First-principles data

Rh9 Sn1 Ti2 (P4/mmm) by r2SCAN meta-GGA -> density of states at the Fermi energy 0.78 per eV per atom